Simulation summary

We ran r2SCAN meta-GGA on ScAu8Ga2 (space group C2/m) and found that its E above hull is 57 meV per atom, its cohesive energy Ec is 3.66 eV per atom, its total density of states (TDOS) at EF is 0.19 per eV per atom, its band value of the electronic specific heat coefficient is 5.0 mJ/(mol K²), its density ρ is 14.72 g/cc and its formation energy with SOC is -0.302 eV per atom.